Simulation summary

According to GGA-PBEsol, SrCoNi3O8 (space group R-3m) (remark: without LO-TO splitting) has a highest zone-center phonon frequency of 609 cm⁻¹.
According to r²SCAN, MgS (space group Pmmn) has a mean electron effective mass of 0.32 electron masses.
At the PBEsol+SOC level, Cu3AsSe4 (space group I-42m) (-0.8% uniaxial strain along [001]) shows a calculated band gap of 0.0 eV. Experiment gives unstrained Cu3AsSe4 (I-42m) a band gap of 0.88 eV (298 K).
According to r²SCAN, chalcopyrite cadmium germanium diphosphide has a band gap's slope at 300 K (by thermal expansion) of -0.09 meV/K, a band gap's zero point shift (by thermal expansion) of -32 meV and a band gap's shift at 300 K (by thermal expansion) of -44 meV.
At the r²SCAN level, the (110) surface of RuRh4Al5 (space group P4/mmm) (ending in RuRh4Al5 over RuRh4Al5) shows an outer atoms move out from slab middle (Ru) of 0.03 Å, an outer atoms move out from slab middle (Rh) of -0.10 Å and an outer atoms move out from slab middle (Al) of 0.02 Å.
According to r²SCAN+U+rVV10, CrO(PO4) (space group P-1) has a magnetisation of 0.14 T.
At the r²SCAN level, K3LiZn2F9 (space group P-3m1) shows a formation energy of -2.7 eV per atom.
According to r²SCAN, SrPd3O4 (space group Pm-3n) has a shear modulus of 71 GPa and a Young's modulus of 187 GPa.